Calculated properties

Within r2SCAN+rVV10, L12 lanthanum tristannide (space group Pm-3m, No. 221) is found to have a magnetic moment of 0.00 μB per formula unit.
Within r2SCAN+U, CrO24P6V3 (space group R3, No. 146) is found to have a total magnetic moment of 3.00 μB per formula unit.
Within PW91, AsFe2Ni2P (space group R-3m, No. 166) (remark: another spin order may be lower) is found to have a M_tot per f.u. of 1.32 Bohr magnetons.
Within r2SCAN+D3(BJ), VZnBr4 (space group C2/m) (remark: not the ground state) is found to have a total magnetic moment of 3.0 μB/formula unit.
Within PBEsol, Au4Cr (space group I4/m, No. 87) (remark: other calculations of this phase find no net moment) is found to have a net magnetic moment of 3.83 μB/formula unit.
SrRh2 (space group Fd-3m) was studied in PBEsol, where its magnetic moment equals 0.00 μB per formula unit.
Within r2SCANh, AlVO4 (aluminum orthovanadate) (space group P3_121, No. 152) is found to have a M_tot per f.u. of 0.00 Bohr magnetons.
CaCoF4 (space group I4_1/a, No. 88) was studied in r2SCAN+rVV10 (remark: other calculations of this phase find no net moment), where its total magnetic moment equals 3.0 μB/formula unit.
Within PBEsol, AgInS6Sn2 (space group C2/m, No. 12) is found to have a magnetic moment per formula unit of 0.00 μB.
Within r²SCAN, CuNaS2 (space group C2/m, No. 12) is found to have a total magnetic moment of 0.00 μB/formula unit.
IrPr2Si2 (space group C2/m, No. 12) was studied in r²SCAN (remark: 4f moments left out), where its net magnetic moment equals 0.00 μB/formula unit.
TaCo2Ni7 (space group P4/nmm) was studied in r²SCAN (remark: the magnetic order is undecided), where its magnetic moment equals 6.38 μB per formula unit.
Within r²SCAN, LiCuV3O7 (space group P21/m) (remark: another spin order may be lower) is found to have a M_tot per f.u. of 3.0 Bohr magnetons.
AsCoMnO5 (space group C2/c, No. 15) was studied in PBE+U, where its total magnetic moment equals 7.00 μB per formula unit.
Within mBEEF, MoF3 (molybdenum(III) fluoride) (space group R-3c, No. 167) (remark: not the ground state) is found to have a net moment per formula unit of 3.0 μB.
Within HSE06, K2Ti4O9 (potassium tetratitanate) (space group C2/m, No. 12) is found to have a total magnetic moment per formula unit of 0.00 μB.